Computed values

formula  symmetry  theory  result
Ag$_2$Au$_2$TeSe  Cmm2  MACE-MPA-0+D3(BJ) (machine-learned potential)  volume of the unit cell 300.2 Å³; number of formula units Z 2
NaCrO$_2$  C2/m  SevenNet-0 (machine-learned potential)  volume of the unit cell (Z = 2) 86.23 Å³
Zr(IO$_3$)$_4$  P4/n  r²SCAN+rVV10  volume of the unit cell 516.1 Å³; number of atoms in the cell 34; volume per atom 15.18 Å³
A15 Mo$_3$Ir  -  PBEsol  volume of the unit cell (Z = 2) 120.6 Å³
YCrSe$_3$  Pnma  r²SCAN  volume of the unit cell (20 atoms) 440.8 Å³
Ba$_4$CaO$_4$  I4/m  r²SCAN  volume of the unit cell 408.8 Å³; number of formula units Z 2
RbLiTiF$_6$  P312  PBEsol+U  volume of the unit cell (9 atoms) 144.0 Å³
K$_2$CeHo$_2$S$_6$  C2/m  r²SCAN+rVV10  volume of the unit cell 609.8 Å³; number of formula units Z 2